Ta2NiB2 (space group Immm) by r²SCAN → magnetic moment 0.00 μB per formula unit
PuRhH3 (space group Pm-3m) by r²SCAN → total magnetization per formula unit 5.66 Bohr magnetons
Nb2Mo2MnBeAlSi (space group Ima2) by r²SCAN → total spin moment per formula unit 0.00 μB
HoNi2RuB2 (space group Cmmm) by PBEsol (remark: 4f moments left out) → magnetic moment 0.00 μB per formula unit
La2O(CN2)2 (space group C2/c) by r²SCAN+rVV10 → total magnetic moment per formula unit 0.00 μB
YMgSi (space group P-62m) by r²SCAN → net magnetic moment 0.9 μB/formula unit
Ba2FeNbO6 (space group P4/mmm) by AM05 (remark: other calculations of this phase find no net moment) → net moment 3.92 μB/formula unit
BiMnSe2Br (space group Pnma) by r²SCAN+rVV10 → total magnetic moment per formula unit 0.00 μB
Nd5AlTe4 (space group I4/m) by r²SCAN+rVV10 (remark: 4f moments left out) → net magnetic moment 0.00 μB/formula unit
BaMn2P2 (space group I4/mmm) by r²SCAN+rVV10 → net magnetic moment 0.00 μB/formula unit
Ba2CeNbO6 (space group C2/m) by r²SCAN → total spin moment per formula unit 0.99 μB
BiCuO2 (space group C2/m) by PBEsol → total magnetic moment per formula unit 0.00 μB
HgBeCrF4 (space group P4/n) by r²SCAN+rVV10 → M_tot 0.00 μB per formula unit
Cs4CoFe4AlGe6O24 (space group P-1) by r²SCAN+U (remark: the magnetic order is undecided) → total magnetization per formula unit 6.0 Bohr magnetons
SbBrCl4 (space group Pmmn) by r²SCAN+D4 → total spin moment 0.00 μB/formula unit
Ni7O8 (space group Fm-3m) by r²SCAN+U → total spin moment 0.00 μB/formula unit
Fe7Co (space group Im-3m) by PBE → magnetic moment 17.63 μB/formula unit
IrCo2Ga3 (space group P4/mmm) by vdW-DF-C09 → total spin moment 0.49 μB/formula unit
V3O2 (space group P2_1/m) by r²SCAN → M_tot 0.00 μB per formula unit
CaMn3O(PO4)3 (space group P2_1/m) by r²SCAN+U → total magnetic moment 12.0 μB per formula unit
PbUCl6 (space group P-31c) by r²SCAN+U → net moment per formula unit 2.0 μB
β-Zn2V2O7 (space group C2/m) by r²SCAN → magnetic moment per formula unit 0.00 μB
PbRu2O6 (space group P-31m) by r²SCAN → net moment 0.00 μB/formula unit
L12 Pt3Fe (space group Pm-3m) by SCAN (remark: not the ground state) → magnetic moment per formula unit 4.63 μB